Simulation summary

DFT-PBEsol gives orthorhombic ordered In<sub>0.5</sub>Sc<sub>0.5</sub>N [Pna2<sub>1</sub>, No. 33] a cell volume of 236.6 Å³ and a number of atoms in the cell of 16.
r²SCAN+U+rVV10 predicts that monoclinic Mn<sub>2</sub>Sb<sub>3</sub>O<sub>6</sub>Br [P2/c, No. 13] has a cell volume of 816.5 Å³ and a number of formula units Z of 4.
r²SCAN+rVV10 predicts that monoclinic Ag<sub>2</sub>S<sub>3</sub> [C2/c, No. 15] has a cell volume of 386.8 Å³ and a number of formula units Z of 4.
DFT-r2SCAN predicts that monoclinic PbHg<sub>2</sub>O<sub>4</sub> [C2/m, No. 12] has a cell volume of 219.4 Å³, a number of formula units Z of 2 and a volume per atom of 15.67 Å³.
DFT (LDA) gives rhombohedral KLiBi<sub>2</sub>O<sub>6</sub> [R32, No. 155] a cell volume (hexagonal axes) of 407.5 Å³ and a number of formula units Z of 3.
DFT-r2SCAN predicts that orthorhombic Cs<sub>3</sub>Pd<sub>3</sub>S<sub>4</sub> [Cmmm, No. 65] has a cell volume (20 atoms) of 628.0 Å³.
PW91 gives tetragonal Pb<sub>3</sub>Si<sub>2</sub>C [I-4m2, No. 119] a cell volume (12 atoms) of 320.5 Å³.
GFN1-xTB (tight binding) predicts that hexagonal ZrMoS<sub>4</sub> [P-6m2, No. 187] (remark: doubtful: it relaxed to a cell whose proportions differ from the given one's by over 8%) has a cell volume of 116.8 Å³ and a number of formula units Z of 1.
DFT-r2SCAN gives tetragonal NbWAl<sub>6</sub> [P4/mmm, No. 123] a cell volume (8 atoms) of 122.5 Å³.
DFT-HSE06 predicts that trigonal CdZn<sub>2</sub>Se<sub>3</sub> [P3m1, No. 156] has a cell volume (12 atoms) of 300.6 Å³ and a volume per atom of 25.05 Å³.
DFT-r2SCAN gives tetragonal SrAg<sub>4</sub>Ga<sub>2</sub> [P4<sub>2</sub>/mnm, No. 136] a cell volume (Z = 2) of 281.7 Å³ and a volume per atom of 20.12 Å³.
RPBE predicts that LuInO3 [R-3] has a cell volume (hexagonal axes) of 425.0 Å³ and a number of atoms in the cell of 30.
AM05 gives rhombohedral HgZnO<sub>2</sub> [R3m, No. 160] a cell volume (hexagonal axes) of 344.6 Å³, a number of formula units Z of 6 and a volume per atom of 14.36 Å³.
DFT-r2SCAN predicts that tetragonal Ba<sub>2</sub>Cd<sub>4</sub>InSi<sub>3</sub> [P-4m2, No. 115] has a cell volume of 252.5 Å³ and a number of atoms in the cell of 10.
DFT (LDA) predicts that triclinic ScBrCl<sub>2</sub> [P1, No. 1] has a cell volume of 200.7 Å³, a number of atoms in the cell of 8 and a volume per atom of 25.09 Å³.
DFT-PBEsol gives rhombohedral PbMg<sub>3</sub>S<sub>4</sub> [R3m, No. 160] a cell volume (hexagonal axes) of 600.2 Å³ and a number of formula units Z of 3.